According to r2SCAN, Sr4GaAl (P4/mmm, tetragonal) has a volume of the conventional unit cell of 230.0 Å³ and a number of formula units Z of 1.

At the revPBE level, Pb2ZrSnO6 (P4mm, tetragonal) shows a cell volume V (10 atoms) of 150.5 Å³ and a volume per atom of 15.05 Å³.